Calculations on Ca3Ga2Sn2SiO12 (I41/acd) with DFT-HSE06 yield a calculated smallest direct gap of 4.87 eV, a D_calc of 4.90 g/cm^3 and an E_compound − E_competing phases of -34 meV per atom.